Simulation summary

CsLiNd₂Se₄ in #63 was studied in r2SCAN+rVV10, where its energy separation between the two highest valence bands equals 0.00 eV.
Within r²SCAN, Ti₂NbC in #12 is found to have an average vibrational frequency of the titanium atoms of 269 1/cm, an average vibrational frequency of the niobium atoms of 130 1/cm and an average vibrational frequency of the carbon atoms of 597 1/cm.
Within r²SCAN, Na₂NdP₅O₁₅ in #9 is found to have a cell volume per atom of 12.8 Å³/atom.
The (100) surface of WMoSe2S2 in Pmma was studied in r2SCAN+rVV10, where its E_surf equals 0.19 J/m^2.